InThNS2 [P4/nmm]
functional: r2SCAN shifted to the HSE06 gap
static refractive index n(0): 2.75
optical permittivity ε$_{opt}$: 7.55
refractive index n (λ = 589 nm): 2.99
birefringence Δn at long wavelengths: 0.180
birefringence at 589 nm: 0.456
direct absorption edge (α = 1 μm⁻¹): 1.77 eV

Nd(OH)2Cl [P21/m]
functional: r2SCAN shifted to the HSE06 gap
static refractive index n(0): 1.81
optical permittivity ε$_{opt}$: 3.28
refractive index n (λ = 589 nm): 1.83
birefringence Δn at long wavelengths: 0.024
birefringence at 589 nm: 0.024
Abbe coefficient: 51

cuspidine-type Pr$_{4}$Ga$_{2}$O$_{9}$
functional: r2SCAN shifted to the HSE06 gap
static refractive index n(0): 1.88
optical permittivity ε$_{opt}$: 3.54
refractive index n (λ = 589 nm): 1.91
birefringence Δn at long wavelengths: 0.014
birefringence at 589 nm: 0.015
Abbe coefficient: 41

Co$_{2}$Mn$_{3}$S$_{8}$ [No. 12]
functional: r2SCAN shifted to the HSE06 gap
static refractive index n(0): 3.73
optical permittivity ε$_{opt}$: 13.9
refractive index n (λ = 589 nm): 3.90
birefringence Δn at long wavelengths: 0.749
birefringence at 589 nm: 0.723
direct absorption edge (α = 1 μm⁻¹): 1.32 eV